Within r2SCAN+rVV10, hexagonal Ba3AsN (space group No. 194) is found to have an energy above the convex hull of 0.0 meV atom⁻¹, a cohesive energy of 3.98 eV atom⁻¹ and a ρ of 5.58 g/cm^3.
Within r2SCAN+rVV10, orthorhombic K2PdI2Br2 (space group No. 25) is found to have an electric field gradient Vzz at I of 60.0 ×10²¹ V/m², an I quadrupolar asymmetry parameter ηQ of 0.04, a magnitude of e²qQ/h at the I site of 998 MHz, a highest ν_NQR(I) of 299 MHz, an electric field gradient Vzz at Br of 30.8 ×10²¹ V/m² and a Br quadrupolar asymmetry parameter ηQ of 0.15.
half-Heusler NbCoSb was studied in r2SCAN, where its C11 equals 272 GPa, its C12 equals 116 GPa and its C44 equals 47.4 GPa.
Within r2SCAN+rVV10, rhombohedral YScTe2 (space group No. 160) is found to have a volume of 27.1 Å^3/atom.
monoclinic Hf5MoN6 (space group No. 12) was studied in PBEsol+DMFT at 600 K, where its minimum of the magnetic-ion character at the VBM and at the CBM (DMFT, 0 if gapless or if the gap is set by a wide band) equals 0.00 %.
Cu2CaSiS3Se (space group Cm) was studied in MACE-MPA-0 (machine-learned potential), where its frequency of the lowest Γ-point optical mode (negative values denote imaginary frequencies) equals 64.69 cm⁻¹.
Within r2SCAN, tetragonal La2Cu4Ge3Si (space group No. 115) is found to have a real part of the dielectric function at 633 nm of 2.4 and an ε″(633 nm) of 19.
rhombohedral CaLaPS (space group No. 160) was studied in r2SCAN+rVV10, where its highest phonon frequency ω_max equals 324 cm⁻¹, its frequency of the uppermost LO branch as q → 0 equals 324 cm⁻¹, its ⟨ωph⟩ equals 181 cm⁻¹, its equivalent Debye temperature for the first phonon frequency moment equals 347 K, its width of the largest phonon bandgap equals 0 cm⁻¹ and its ZPE equals 33.6 meV atom⁻¹.
tetragonal Sr3CaMn2O8 (space group No. 99) was studied in HSE06, where its largest unsigned sphere-projected magnetic moment among manganese sites equals 2.57 Bohr magnetons.
Within r2SCAN, C on Si's site next to C on Si's site in α-quartz SiO2 (space group P3221) is found to have a binding energy (energy cost of separating the pair) for (C_{Si}–C_{Si})^{•} from C_{Si}^{×} + C_{Si}^{•} of 1.22 eV.
Within r2SCAN+rVV10, CsNaMg2Bi2 (space group P4mm) is found to have a calculated electronic band gap of 0.56 eV.
Within r2SCAN+rVV10, the 119Sn Mössbauer spectrum of K2HgSnTe2Se2 (space group Fmm2) is found to have an isomeric shift of Sn referred to CaSnO3 or SnO2 of 1.72 mm/s, a tin quadrupole splitting Δ of -0.21 mm/s, an electric field gradient Vzz at Sn of 2.45 ×10²¹ V/m² and a Sn quadrupolar asymmetry parameter ηQ of 0.57.
orthorhombic NbO(N2H6)F5·H2O (space group No. 62) was studied in r2SCAN+rVV10, where its calculated electronic band gap equals 5.35 eV.
Within r2SCAN, the (010) surface of K3GeO3(NH2) (space group P-1) (ending in K over H) is found to have a surface energy σ of 0.37 J/m2.
Within r2SCAN+U+rVV10, trigonal HgMnTc2O8 (space group No. 164) is found to have an abs(m_spin) on Mn (SOC) of 4.14 Bohr magnetons.
Within r2SCAN, cubic Nb3Ni6Al2 (space group No. 229) is found to have a color coordinate L* of 83, an a* coordinate in CIELAB color space of 0.00, a CIELAB yellow-blue coordinate b* of 2 and a C* of 2.
Within r2SCAN, monoclinic MnPd8As2 (space group No. 8) is found to have an average QTAIM charge of Mn of 0.96 e, an average QTAIM charge of Pd of -0.17 e and an average QTAIM charge of As of 0.21 e.
Within PET-MAD-S 1.6 (machine-learned potential), trigonal MgScZr (space group No. 156) is found to have an arithmetic mean of the Voigt and Reuss shear moduli of 21.03 GPa, a Young's modulus (Voigt–Reuss–Hill average) of 55.55 GPa, an elastic constant C11 of 93.98 GPa, an elastic constant C12 of 35.94 GPa, an elastic constant C13 of 24.77 GPa and an elastic constant C33 of 105.9 GPa.
Within r2SCAN, tetragonal CuSi2BS6 (space group No. 122) is found to have a magnetic moment per atom of 0.00 μ_B/atom.
tetragonal ZrRh4Zn2Sn (space group No. 123) was studied in r2SCAN, where its electric field gradient Vzz at Zr equals 1.50 ×10²¹ V/m², its Zr quadrupolar asymmetry parameter ηQ equals 0.00, its magnitude of e²qQ/h at the Zr site equals 6.39 MHz, its highest ν_NQR(Zr) equals 1.92 MHz, its electric field gradient Vzz at Rh equals -3.55 ×10²¹ V/m² and its Rh quadrupolar asymmetry parameter ηQ equals 0.07.
Within r2SCAN+rVV10, tetragonal SnBi (space group No. 119) is found to have a compression modulus of 54 GPa.
Within r2SCAN+rVV10, rhombohedral BiNi2Te2 (space group No. 166) is found to have an unscreened free-electron (Drude) plasma energy of 5.73 eV, a minimum unscreened ħω_p over polarizations of 4.43 eV, an energy of the lowest-lying plasmon of 17.51 eV, a −ε′/ε″ (633 nm) of 0.29, an opaque-surface solar absorptance α_sol of 31 % and a visible light transmission (VLT) through a 10 nm film of 25 %.
The Te_{Ge} defect in trigonal SrGeTeO6 (space group No. 149) was studied in r2SCAN with HSE06 band edges (remark: further charges may be stable), where its emission bandwidth at 300 K for hole capture by a center of charge +1 equals 0.76 eV.
Within r2SCAN, trigonal HfTi2C3 (space group No. 156) is found to have an electronic density of states near the Fermi level (within about 0.4 eV) of 0.117 states/eV per atom.